Simulation summary

| compound | space group | method | remark | result |
|---|---|---|---|---|
| Cu3BSe3 | Pnma | HSE06+D3 | - | unit cell volume (Z = 4) 494.8 Å³ |
| monoclinic Ru3RhCo2Al6 | #10 | MACE-MPA-0 (machine-learned potential) | - | volume of the unit cell (Z = 1) 156.0 Å³ |
| rhombohedral TlZrTe2 | #166 | r2SCAN+rVV10 | - | volume of the conventional unit cell (hexagonal axes) 361.4 Å³; number of formula units Z 3; volume per atom 30.12 Å³ |
| tetragonal LaMn4P4 | #87 | PBE | - | volume of the unit cell 255.1 Å³; number of atoms in the cell 18; volume per atom 14.17 Å³ |
| hexagonal CsScO2 | #194 | r2SCAN+rVV10 | - | volume of the unit cell 127.4 Å³; number of atoms in the cell 8 |
| trigonal ordered SnS0.25Se0.25Te1.5 | #156 | rev-vdW-DF2 | - | volume of the unit cell (12 atoms) 354.9 Å³; volume per atom 29.57 Å³ |
| orthorhombic In2Al2AsSb3 | #44 | r2SCAN | - | cell volume 400.5 Å³; number of formula units Z 2 |
| MoCl5 | P-1 | r2SCAN+U+rVV10 | - | unit cell volume (12 atoms) 298.8 Å³ |
| monoclinic Sb4Te3Se3 | #8 | r2SCAN+rVV10 | - | unit cell volume 601.8 Å³; number of formula units Z 2; volume per atom 30.09 Å³ |
| orthorhombic Ag2TiS3 | #36 | r2SCAN | - | unit cell volume (24 atoms) 538.6 Å³; volume per atom 22.44 Å³ |
| hexagonal Ag3Cd | #194 | PBE | - | unit-cell volume (Z = 2) 147.7 Å³; volume per atom 18.47 Å³ |
| WTe2 | Pmn21 | rVV10 | - | volume of the unit cell 324.5 Å³; number of atoms in the cell 12 |
| trigonal AlBN2 | #164 | PBE+D3(BJ) | - | conventional cell volume (Z = 2) 97.90 Å³; volume per atom 12.24 Å³ |
| TaV4W | F-43m | PET-OMat-S (machine-learned potential) | - | unit cell volume (Z = 4) 353.1 Å³ |
| thortveitite-type Cd2As2O7 | C2/m | MACE-MPA-0 (machine-learned potential) | - | conventional cell volume (22 atoms) 319.7 Å³ |
| tetragonal Fe2CoPt2Ni | #99 | EAM (force field) | - | unit cell volume 73.09 Å³; number of atoms in the cell 6 |
| orthorhombic Zn2HgS3 | #36 | HSE06 | - | unit cell volume (Z = 4) 521.9 Å³ |
| rhombohedral ZnSnH6 | #148 | rMS-RPBEl | doubtful | volume of the unit cell (hexagonal axes) 293.9 Å³; number of formula units Z 3 |
| cubic Au3Mg | #221 | EAM (force field) | - | cell volume V 70.39 Å³; number of formula units Z 1 |
| monoclinic NbS2 | #8 | optPBE-vdW | - | volume of the conventional unit cell (Z = 2) 121.7 Å³ |
| monoclinic La5Pd5Cu2 | #12 | r2SCAN | - | unit-cell volume (Z = 2) 564.2 Å³ |
| D03 Fe3Ga | - | PBEsol | - | conventional cell volume 185.0 Å³; number of atoms in the cell 16 |
| orthorhombic ordered Ba0.5Ca0.5Mo2O4 | #38 | PET-OMat-S (machine-learned potential) | doubtful: it relaxed to a cell whose proportions differ from the given one's by over 8% | cell volume 378.1 Å³; number of atoms in the cell 28 |
| triclinic Ni3O4(OH)2 | #2 | r2SCAN | - | unit cell volume (11 atoms) 96.36 Å³ |
| VWNi2B2 | Pmn21 | r2SCAN | - | unit cell volume 117.8 Å³; number of formula units Z 2 |
| cubic Cs2GeF6 | #225 | PBE0 | - | unit cell volume (36 atoms) 758.9 Å³ |
| B6O | R-3m | MACE-MPA-0 (machine-learned potential) | - | cell volume (hexagonal axes) 304.2 Å³; number of atoms in the cell 42; volume per atom 7.242 Å³ |
| orthorhombic HfWNi2 | #47 | WC | - | volume of the conventional unit cell (4 atoms) 56.08 Å³ |
| SrNiGe2 | Cmcm | r2SCAN | - | cell volume V (Z = 4) 315.8 Å³ |
| Ge2ClF3 | P212121 | r2SCAN | - | cell volume V (Z = 4) 478.1 Å³ |
| tetragonal Ir2CoNiAl4 | #123 | PBEsol | - | volume of the unit cell 99.80 Å³; number of atoms in the cell 8 |
| tetragonal Pb5S2Se2Te | #119 | r2SCAN | - | cell volume 700.1 Å³; number of formula units Z 2; volume per atom 35.01 Å³ |